Task: estimate the r²SCAN result for Hf<sub>2</sub>ZrCu [P4/mmm].
Answer: density of states at the Fermi level 0.67 per eV per atom

Q: What does r2SCAN+rVV10 give for BaAuBi [P6<sub>3</sub>/mmc]?
A: The density of states at the Fermi level is 0.038 per eV per atom.

Q: What does r²SCAN give for Sr<sub>4</sub>LaMg<sub>5</sub> [P4/mmm]?
A: The density of states at the Fermi level is 0.86 per eV per atom.

Q: What does r²SCAN give for Ca<sub>3</sub>In<sub>4</sub>Ge<sub>2</sub> [P-62m]?
A: The density of states at the Fermi level is 0.38 per eV per atom.

Task: estimate the r²SCAN result for LaRh<sub>2</sub>Ge [Cmcm].
Answer: density of states at the Fermi level 0.42 per eV per atom

Task: estimate the r²SCAN result for Nd<sub>2</sub>ReC<sub>2</sub> [Pnma].
Answer: density of states at the Fermi level 0.38 per eV per atom

Task: estimate the r²SCAN result for Sc5MgRh4 [P4/mmm].
Answer: density of states at the Fermi level 0.39 per eV per atom

Task: estimate the r²SCAN result for Y<sub>2</sub>ZrCu<sub>4</sub>Si<sub>4</sub> [Immm].
Answer: density of states at the Fermi level 0.29 per eV per atom

Q: What does r²SCAN give for CaMgSn<sub>5</sub> [Cmmm]?
A: The density of states at the Fermi level is 0.45 per eV per atom.

Task: estimate the r²SCAN result for Y<sub>4</sub>PdSn<sub>3</sub> [Pmm2].
Answer: density of states at the Fermi level 0.62 per eV per atom

Q: What does r²SCAN give for Ti<sub>12</sub>Al<sub>3</sub>Si [Pmmm]?
A: The density of states at the Fermi level is 1.02 per eV per atom.

Task: estimate the r²SCAN result for ZrPd<sub>2</sub>Zn [Pmmn].
Answer: density of states at the Fermi level 0.50 per eV per atom

Q: What does r²SCAN give for Mg<sub>2</sub>RhSi<sub>3</sub> [P6<sub>3</sub>/mmc]?
A: The density of states at the Fermi level is 0.22 per eV per atom.

Q: What does r²SCAN give for LaRh<sub>2</sub>SbAs [P4/nmm]?
A: The density of states at the Fermi level is 0.52 per eV per atom.

Task: estimate the r²SCAN result for Ca2AlSi2 [Immm].
Answer: density of states at the Fermi level 0.36 per eV per atom

Task: estimate the r²SCAN result for HfTiGe [I4/mmm].
Answer: density of states at the Fermi level 0.52 per eV per atom

Q: What does r²SCAN give for Ca<sub>2</sub>AlSi<sub>3</sub> [Imm2]?
A: The density of states at the Fermi level is 0.29 per eV per atom.

Q: What does r²SCAN give for VAu4 [I4/m]?
A: The density of states at the Fermi level is 0.41 per eV per atom.

Task: estimate the r2SCAN+rVV10 result for La5Bi4Se [Immm].
Answer: density of states at the Fermi level 0.30 per eV per atom

Q: What does r²SCAN give for Ti<sub>3</sub>Pt<sub>3</sub>Al<sub>2</sub> [P6<sub>3</sub>/mcm]?
A: The density of states at the Fermi level is 0.48 per eV per atom.

Q: What does r²SCAN give for ZrNbCr<sub>4</sub> [F-43m]?
A: The density of states at the Fermi level is 0.55 per eV per atom.

Task: estimate the r²SCAN result for SrMg [Cmcm].
Answer: density of states at the Fermi level 1.06 per eV per atom

Task: estimate the r²SCAN result for Hf<sub>6</sub>C<sub>2</sub>ON<sub>3</sub> [C2/m].
Answer: density of states at the Fermi level 0.21 per eV per atom

Q: What does r²SCAN give for Ta<sub>4</sub>W<sub>3</sub> [R-3m]?
A: The density of states at the Fermi level is 0.83 per eV per atom.

Task: estimate the r²SCAN result for YRuRhSn [F-43m].
Answer: density of states at the Fermi level 0.11 per eV per atom

Q: What does r²SCAN give for Sc<sub>4</sub>Ge<sub>2</sub>C [I4/mmm]?
A: The density of states at the Fermi level is 0.080 per eV per atom.

Task: estimate the r²SCAN result for CaPt<sub>2</sub>In<sub>5</sub> [Immm].
Answer: density of states at the Fermi level 0.29 per eV per atom

Task: estimate the r²SCAN result for Ti<sub>4</sub>Ni<sub>2</sub>P<sub>3</sub> [Amm2].
Answer: density of states at the Fermi level 0.55 per eV per atom

Task: estimate the r2SCAN+rVV10 result for CrNb2S6 [C2/m].
Answer: density of states at the Fermi level 0.29 per eV per atom

Task: estimate the r²SCAN result for Ni5Pt3 [P4/mmm].
Answer: density of states at the Fermi level 1.10 per eV per atom

Task: estimate the r²SCAN result for ZrRh [Cmcm].
Answer: density of states at the Fermi level 0.70 per eV per atom

Task: estimate the r²SCAN result for TmOs<sub>2</sub>Si<sub>2</sub> [I4/mmm].
Answer: density of states at the Fermi level 0.53 per eV per atom